tetragonal HfNi2Si2 [I4/mmm], uniaxially strained by -2% along [001]; PBEsol+DMFT; largest lasting magnetic moment of any d shell in the paramagnetic regime 0.031 Bohr magnetons; maximum instantaneous local moment of a d shell 0.960 Bohr magnetons; quasiparticle mass enhancement 1.121
trigonal Ba3ScNb2O9 [P-3m1]; PBEsol+DMFT; largest lasting magnetic moment of any d shell in the paramagnetic regime 0.197 Bohr magnetons; maximum instantaneous local moment of a d shell 1.407 Bohr magnetons
rhombohedral K2AgNiBr6 [R-3]; PBEsol+DMFT; largest lasting magnetic moment of any d shell in the paramagnetic regime 1.064 Bohr magnetons; maximum instantaneous local moment of a d shell 1.554 Bohr magnetons; quasiparticle mass enhancement 3.823
MnFe9Co2 [P4/mmm]; PBEsol+DMFT; largest lasting magnetic moment of any d shell in the paramagnetic regime 1.972 Bohr magnetons; maximum instantaneous local moment of a d shell 2.593 Bohr magnetons
triclinic CrPt4 [P-1], -2.4% biaxial strain parallel to (100); PBEsol+DMFT; largest lasting magnetic moment of any d shell in the paramagnetic regime 2.458 Bohr magnetons; maximum instantaneous local moment of a d shell 3.056 Bohr magnetons
half-Heusler CoNbSb, lattice fixed to that of CoZnSb; PBEsol+DMFT; largest lasting magnetic moment of any d shell in the paramagnetic regime 0.234 Bohr magnetons; maximum instantaneous local moment of a d shell 1.751 Bohr magnetons; quasiparticle mass enhancement 1.211
monoclinic HgPbMn2Te4 [C2/m], lattice fixed to that of HgPbZn2Te4; PBEsol+DMFT; largest lasting magnetic moment of any d shell in the paramagnetic regime 4.166 Bohr magnetons; maximum instantaneous local moment of a d shell 4.233 Bohr magnetons
inverse trirutile Cr2WO6 [P42/mnm]; PBEsol+DMFT (remark: not the ground state); largest lasting magnetic moment of any d shell in the paramagnetic regime 2.907 Bohr magnetons; maximum instantaneous local moment of a d shell 3.059 Bohr magnetons
tetragonal PtRhNiAl3 [P4mm]; PBEsol+DMFT; largest lasting magnetic moment of any d shell in the paramagnetic regime 0.056 Bohr magnetons; maximum instantaneous local moment of a d shell 1.109 Bohr magnetons; quasiparticle mass enhancement 1.073
tetragonal VW8 [I4/mmm], +5.4% shear, axes [100] and [001]; PBEsol+DMFT; largest lasting magnetic moment of any d shell in the paramagnetic regime 0.067 Bohr magnetons; maximum instantaneous local moment of a d shell 1.777 Bohr magnetons; quasiparticle mass enhancement 1.036
MnFe2Al [F-43m], neutral Fe vacancy (next to 4 Al and 4 Fe), 32-atom cell; PBEsol+DMFT; largest lasting magnetic moment of any d shell in the paramagnetic regime 2.805 Bohr magnetons; maximum instantaneous local moment of a d shell 3.170 Bohr magnetons
tetragonal NbCu [P4/mmm]; PBEsol+DMFT; largest lasting magnetic moment of any d shell in the paramagnetic regime 0.138 Bohr magnetons; maximum instantaneous local moment of a d shell 1.760 Bohr magnetons; quasiparticle mass enhancement 1.107